Calculated properties

SrPtSn2Si in I4mm
functional: r²SCAN
EFG V_zz (Si): -4.33 ×10²¹ V/m²
asymmetry parameter of the electric field gradient at Si: 0.00